Th6CoTl2 in No. 189 by r2SCAN meta-GGA => unit cell volume 257.8 Å³, number of formula units Z 1
Ag4Au3 in Immm by revTPSS => volume of the unit cell 234.4 Å³, number of atoms in the cell 14
Rb2PbO3 in No. 36 by r2SCAN meta-GGA => cell volume V (24 atoms) 490.1 Å³
MgBeSn2As4 in No. 82 by HSE06 hybrid DFT => unit-cell volume 394.6 Å³, number of atoms in the cell 16